Calculated properties

[r2SCAN] rhombohedral InAlO3 (space group R3c): unit cell volume (hexagonal axes) = 305.3 Å³, number of formula units Z = 6
[r2SCAN+U] triclinic V3O4F2 (space group P-1): unit cell volume = 190.3 Å³, number of atoms in the cell = 18